Calculated properties

orthorhombic Co4Fe4O23Sr8 in Imm2 | r²SCAN+U | cell volume 910.3 Å³ | number of formula units Z 2
CeO2 in P42/mnm | PBE | cell volume 96.64 Å³ | number of atoms in the cell 6
Co3Ru in P-6m2 | SevenNet-0 (machine-learned potential) | cell volume (Z = 1) 47.65 Å³
body-centered cubic niobium | PBEsol | cell volume (2 atoms) 35.42 Å³
β-gallium nitride | r2SCAN | cell volume 90.96 Å³ | number of atoms in the cell 8
monoclinic CeNaP2Se6 in P21/c | PBEsol | cell volume 989.6 Å³ | number of atoms in the cell 40 | volume per atom 24.74 Å³
Y7GaCr8Te8O48 in P-1 | r²SCAN+U | cell volume (72 atoms) 866.2 Å³
orthorhombic C3Ti3V in Cmcm | HISS | cell volume 304.9 Å³ | number of atoms in the cell 28
trigonal Cl9La in P3 | r²SCAN+rVV10 | cell volume 299.4 Å³ | number of formula units Z 1
trigonal Bi2Mg2Sr in P-3m1 | PBEsol | cell volume 156.9 Å³ | number of formula units Z 1
orthorhombic Be5O6Zn in Pmn21 | r2SCAN | cell volume (24 atoms) 181.0 Å³
HgZn5STe3Se2 in Pm | r2SCAN | cell volume 312.1 Å³ | number of formula units Z 1
rhombohedral gallium (Ga) in R-3m | PET-OMat-S (machine-learned potential) | cell volume (hexagonal axes) 823.5 Å³ | number of atoms in the cell 36
hexagonal LaBr3 in P63/m | PET-OMATPES (a learned potential that was trained on r²SCAN), at its own relaxed structure and not DFT's | cell volume (8 atoms) 253.8 Å³ | volume per atom 31.72 Å³
tetragonal MnRu3Ta2 in P4/mmm | r2SCAN | cell volume 91.92 Å³ | number of atoms in the cell 6 | volume per atom 15.32 Å³
tetragonal CZTS (Cu2ZnSnS4) in I-4 | PBEsol | cell volume 310.7 Å³ | number of atoms in the cell 16
monoclinic PtS4Zr in C2/m | rVV10 | cell volume 257.0 Å³ | number of atoms in the cell 12 | volume per atom 21.42 Å³
orthorhombic La3Ni4 in Immm | r2SCAN | cell volume 297.2 Å³ | number of atoms in the cell 14 | volume per atom 21.23 Å³
trigonal Cd2Mg2Se3Te in P3m1 | PBE | cell volume 240.5 Å³ | number of formula units Z 1
orthorhombic Al5As3N2 in Imm2 | PBEsol | cell volume (Z = 2) 335.3 Å³
tetragonal TaVW in P4/nmm | r2SCAN | cell volume 94.44 Å³ | number of atoms in the cell 6
orthorhombic BiNbTi2Zr4 in Amm2 | vdW-DF3-opt2 | cell volume (Z = 2) 332.0 Å³ | volume per atom 20.75 Å³
α-silver gallium oxide in R-3m | r²SCAN0 | cell volume (hexagonal axes) 141.1 Å³ | number of formula units Z 3
rhombohedral GaH2N in R3m | r²SCAN+D4 | cell volume (hexagonal axes, Z = 3) 122.7 Å³